Simulation summary

We ran r²SCAN+rVV10 shifted to the HSE06 gap on MgBr6 (space group P-1, No. 2) and found that its refractive index at 589 nm for light polarized at 27° to b is 1.76, its index of refraction at 29° to the a-axis for a wavelength of 589 nm is 1.77 and its refractive index at 589 nm at 26° to the c axis is 3.73.